DFT results

We ran DFT-PBE on titanium monosulphide in P63/mmc, No. 194 and found that its volume of the unit cell is 59.51 Å³ and its number of atoms in the cell is 4.
When SnS3 in Pnma is calculated with r2SCAN+rVV10, the volume of the unit cell is 391.8 Å³, the number of formula units Z is 4 and the volume per atom is 24.49 Å³.
We ran PBE+D3(BJ) on AlB3N4 in Imm2, No. 44 and found that its cell volume V is 165.0 Å³ and its number of atoms in the cell is 16.
When V2O3F3 in Pm, No. 6 is calculated with r2SCAN+U+rVV10, the cell volume V (Z = 1) is 94.00 Å³.
When Cd3In2SnO8 in Cm is calculated with MACE-MPA-0 (machine-learned potential), the unit cell volume (Z = 2) is 416.1 Å³ and the volume per atom is 14.86 Å³.
When Cd5S2Se3 in Cm, No. 8 is calculated with DFT-r2SCAN, the unit cell volume is 549.4 Å³ and the number of formula units Z is 2.
When rhombohedral K2Sn2O3 is calculated with SevenNet-0 (machine-learned potential), the conventional cell volume (hexagonal axes) is 473.6 Å³ and the number of atoms in the cell is 21.
We ran DFT (LDA) on Lu3FeIr5 in Imma, No. 74 and found that its unit-cell volume is 583.9 Å³, its number of atoms in the cell is 36 and its volume per atom is 16.22 Å³.
We ran PBE0-1/3 on Rb3KSe2 in P-4m2 and found that its cell volume V (6 atoms) is 252.1 Å³.
We ran DFT (LDA) on Li6Si in R-3m, No. 166 and found that its conventional cell volume (hexagonal axes, 21 atoms) is 321.4 Å³ and its volume per atom is 15.30 Å³.
When NaCrTi3O8 in Cm, No. 8 is calculated with r2SCAN+U, the unit-cell volume is 288.3 Å³ and the number of formula units Z is 2.
When NiPtSi in P4/nmm, No. 129 is calculated with DFT (LDA), the unit cell volume is 73.66 Å³, the number of atoms in the cell is 6 and the volume per atom is 12.28 Å³.
When C10H8CdN2O2S2 in P21/c is calculated with r2SCAN+rVV10, the cell volume V (Z = 2) is 527.0 Å³ and the volume per atom is 10.54 Å³.
When SrBiFeNbO6 in R3, No. 146 is calculated with SevenNet-l3i5 (machine-learned potential), the unit cell volume (hexagonal axes) is 415.6 Å³ and the number of atoms in the cell is 30.
When ordered CsCdBr0.5Cl2.5 in Cm, No. 8 is calculated with DFT-PBEsol, the conventional cell volume (20 atoms) is 580.7 Å³.
When CoBi3 in P21/c is calculated with r2SCAN+rVV10, the unit cell volume (Z = 4) is 416.8 Å³.
We ran rev-vdW-DF2 on titanium disulphide in P-3m1, No. 164 and found that its unit-cell volume (3 atoms) is 55.83 Å³.
When TaMoW2 in Fm-3m, No. 225 is calculated with SevenNet-0 (machine-learned potential), the unit cell volume is 264.9 Å³ and the number of atoms in the cell is 16.
When sodium bisulfide in P21/m, No. 11 is calculated with HSE12, the volume of the unit cell (Z = 2) is 103.3 Å³.
When MnAuNiIn in F-43m, No. 216 is calculated with DFT-PBEsol, the cell volume is 245.8 Å³ and the number of atoms in the cell is 16.
When WMoN in I-4m2, No. 119 is calculated with DFT-PBEsol, the unit cell volume (Z = 4) is 142.0 Å³ and the volume per atom is 11.83 Å³.
When SiGe in Cm is calculated with GFN1-xTB (tight binding), the volume of the conventional unit cell is 369.8 Å³, the number of atoms in the cell is 16 and the volume per atom is 23.11 Å³.
When HfVS2Se2 in Cm, No. 8 is calculated with r2SCAN+D3(BJ), the cell volume (12 atoms) is 257.5 Å³.
When LuScInF7 in Amm2, No. 38 is calculated with DFT-PBEsol, the unit-cell volume (20 atoms) is 303.8 Å³.